{"compound": "NaLi3H4Se4", "space_group": "C2", "method": "PBEsol+D3", "remark": "doubtful: it includes the strain energy of another functional's geometry", "ΔH_mix relative to LiHSe (Cc) and NaHSe (Cc) [meV/atom]": -1.038}